Simulation summary

Formula & Space group & Method & Result \\
\hline
orthorhombic yttrium scandate (YScO$_{3}$) & Imma & optB88-vdW & cell volume V 253.1 Å³; number of atoms in the cell 20; volume per atom 12.65 Å³ \\
trigonal Sn$_{2}$Sc$_{2}$S$_{5}$ & P$\bar{3}$m1 & DFT (LDA) & unit cell volume 192.2 Å³; number of formula units Z 1 \\